DFT results

With r2SCAN+rVV10, we obtain for GeSb2Te4 (0001)/RbSmS2 (10-11), coincidence cell 2 a work of separation of 0.212 J/m², a shortest distance across of 3.41 Å and an interface dipole of 0.971 eV.

Calculations on Fm-3m Ag(111) on R-3m Ca2AsI(0001) with r2SCAN+rVV10 (remark: this method failed a lab check: work of separation) yield a work of separation of 0.304 J/m².

With r2SCAN+rVV10, we obtain for Ga2AsP (112) [zincblende (110)]/CuInS2 (110), coincidence cell 2 a work of separation of 1.55 J/m², a shortest distance across of 2.24 Å and an interface dipole of -0.07 eV.

Calculations on TiSi2 (021) (Cmcm)/Ta (110) with r2SCAN+rVV10 yield a work of separation of 4.09 J/m², a shortest distance across of 2.45 Å and a contact potential of 0.0146 eV.

With r2SCAN+rVV10, we obtain for LaCu2 (10-11)/Ca3WO6 (10-1) (remark: this method failed a lab check: work of separation) a work of separation of 1.35 J/m².

With r2SCAN+rVV10, we obtain for TiIr3 (110)/YbIn (110) a work of separation of 4.03 J/m², a shortest distance across of 2.71 Å and a contact potential of 1.11 eV.

With r2SCAN+rVV10, we obtain for Pbca PdSe2(001) on Fd-3m Ge(100) a work of separation of 0.712 J/m² and a shortest distance across of 2.59 Å.

With r2SCAN+rVV10, we obtain for C2221 BaNb2O6(021) on Pnma Sb2Se3(100) a work of separation of 0.41 J/m², a shortest distance across of 2.12 Å and an interface dipole of -1.02 eV.

Calculations on the VC (001)/Ga (010) interface with r2SCAN+rVV10 yield a work of separation of 1.46 J/m², a work of adhesion (at most twice the metal's surface energy) of 1.46 J/m², a contact angle of 84 degrees and a spacing of 2.11 Å.

With r2SCAN+rVV10, we obtain for TiAl (001)/Ba2PdF6 (100) (remark: this method failed a lab check: work of separation) a work of separation of 1.58 J/m².

With r2SCAN+rVV10, we obtain for LiZn (100)/Ac (100) a work of separation of 1.36 J/m², a shortest distance across of 3.01 Å and a contact potential of 0.69 eV.

Calculations on IrO2 (101)/Bi2TeO6 (110) with r2SCAN+rVV10 (remark: this method failed a lab check: work of separation) yield a work of separation of 1.55 J/m².

Calculations on Pnma PtSi(100) on Pm-3m NdCd(110) with r2SCAN+rVV10 yield a work of separation of 2.82 J/m², a shortest distance across of 2.59 Å and a contact potential of 1.52 eV.

Calculations on Cc BiScO3(010) on Pnma LaInO3(100) with r2SCAN+rVV10 yield a work of separation of 2.56 J/m² and a shortest distance across of 2.03 Å.

With r2SCAN+rVV10, we obtain for Fm-3m CaS(100) on Pnma Sb2S3(101), fit 2 a work of separation of 0.366 J/m², a shortest distance across of 2.95 Å and an interface dipole of -0.558 eV.

With r2SCAN+rVV10, we obtain for Ta5Si3 (101)/Ti3Al (0001) a work of separation of 4.36 J/m², a shortest distance across of 2.57 Å and a contact potential of -0.08 eV.

With r2SCAN+rVV10, we obtain for HgF2 (100)/MoSe2 (0001), coincidence cell 2 a work of separation of 0.388 J/m² and a shortest distance across of 2.95 Å.

Calculations on monoclinic HfZrO4 (001) [ferroelectric hafnia (100)]/HfSe3 (001) with r2SCAN+rVV10 yield a work of separation of 0.378 J/m², a shortest distance across of 3.12 Å and an interface dipole of 0.546 eV.

With r2SCAN+rVV10, we obtain for Fm-3m NaCl(100) on R-3m NaInS2(10-14) a work of separation of 0.595 J/m², a shortest distance across of 2.78 Å and an interface dipole of -0.425 eV.

With r2SCAN+rVV10, we obtain for P4/mmm CoPt(101) on P42/mnm IrO2(101) a work of separation of 3.10 J/m², a shortest distance across of 1.84 Å and a contact potential of -0.26 eV.

Calculations on Nb2B3 (010)/Sc2Se3 (001) with r2SCAN+rVV10 (remark: this method failed a lab check: work of separation) yield a work of separation of 1.66 J/m².

Calculations on HfSiO4 (100)/InP (110) with r2SCAN+rVV10 yield a work of separation of 0.94 J/m², a shortest distance across of 2.24 Å and an interface dipole of 0.26 eV.

With r2SCAN+rVV10, we obtain for Te2O5 (10-1)/hexagonal MoTe2 (0001) a work of separation of 0.31 J/m², a shortest distance across of 3.07 Å and an interface dipole of 0.51 eV.

Calculations on SrTiO3 (110)/AgAlO2 (10-10) with r2SCAN+rVV10 yield a work of separation of 0.852 J/m², a shortest distance across of 1.97 Å and an interface dipole of -1.30 eV.